Simulation summary

formula, space group, method, result
Au2InLa2, P4/mbm, r²SCAN, resistivity times mean free path along worst axis 20.0 ×10⁻¹⁶ Ω m²
CrCuNiO4, Imma, r²SCAN+U, resistivity times mean free path along worst axis 107 ×10⁻¹⁶ Ω m²; spin polarisation of current 100 %
LaP2Ti, R-3m, r²SCAN, resistivity times mean free path along worst axis 16.7 ×10⁻¹⁶ Ω m²
Nb8Zn, I4/mmm, r²SCAN, resistivity times mean free path along worst axis 14.5 ×10⁻¹⁶ Ω m²
BiIn14Sb, Amm2, r²SCAN, resistivity times mean free path along worst axis 18.2 ×10⁻¹⁶ Ω m²
Ag3Pd4Zn, I4/mmm, r²SCAN, resistivity times mean free path along worst axis 16.2 ×10⁻¹⁶ Ω m²
As2Ca2Sn, P4/mbm, r²SCAN+rVV10, resistivity times mean free path along worst axis 29.8 ×10⁻¹⁶ Ω m²
CoMoNb2, P4/mmm, r²SCAN, resistivity times mean free path along worst axis 11.4 ×10⁻¹⁶ Ω m²; spin polarisation of current 13 %
Ag2Zr, Cmcm, r²SCAN, resistivity times mean free path along worst axis 44.2 ×10⁻¹⁶ Ω m²
Ga5V2, P4/mbm, r²SCAN, resistivity times mean free path along worst axis 93.7 ×10⁻¹⁶ Ω m²
BaIn2Sc, P4/mmm, r²SCAN, resistivity times mean free path along worst axis 27.7 ×10⁻¹⁶ Ω m²
Ge2Rh6Si, P-62m, r²SCAN, resistivity times mean free path along worst axis 26.1 ×10⁻¹⁶ Ω m²
alpha-metallic uranium, -, r²SCAN, resistivity times mean free path along worst axis 6.00 ×10⁻¹⁶ Ω m²
La8SbSi5, I-4, r²SCAN, resistivity times mean free path along worst axis 75.4 ×10⁻¹⁶ Ω m²
C3Cr2Ga3Ti4, C2/c, r²SCAN, resistivity times mean free path along worst axis 62.8 ×10⁻¹⁶ Ω m²
Au2FePt, P4mm, r²SCAN, resistivity times mean free path along worst axis 13.6 ×10⁻¹⁶ Ω m²; spin polarisation of current 48 %
PtSc2Se, Cmcm, r²SCAN, resistivity times mean free path along worst axis 58.8 ×10⁻¹⁶ Ω m²
Au2SiBi, R-3m, r²SCAN, resistivity times mean free path along worst axis 9.96 ×10⁻¹⁶ Ω m²
CoCrTi2, P4/mmm, r²SCAN, resistivity times mean free path along worst axis 9.55 ×10⁻¹⁶ Ω m²; spin polarisation of current -16 %
Al2Au5Sn2, P-1, r²SCAN, resistivity times mean free path along worst axis 18.1 ×10⁻¹⁶ Ω m²
Ba2Pd4AuBi3, P-4m2, r²SCAN+rVV10, resistivity times mean free path along worst axis 41.2 ×10⁻¹⁶ Ω m²
B2Nd3Ni13, P6/mmm, r²SCAN, resistivity times mean free path along worst axis 23.7 ×10⁻¹⁶ Ω m²
AgPd7Sb2, I4/mmm, r²SCAN, resistivity times mean free path along worst axis 17.2 ×10⁻¹⁶ Ω m²
GaO6Rh2, P42/mnm, r²SCAN, resistivity times mean free path along worst axis 111 ×10⁻¹⁶ Ω m²